DFT results

Crystal & Space group & Method & n(0) & Electronic dielectric constant & n(589 nm) & Static electronic birefringence & Birefringence at 589 nm & E$_{onset}$ (direct absorption, α = 1/μm) [eV] \\
\hline
CsRb2AlBi2 & Ibam & r2SCAN+rVV10 shifted to the HSE06 gap & 2.91 & 8.48 & 3.19 & 0.167 & 0.527 & 0.92 \\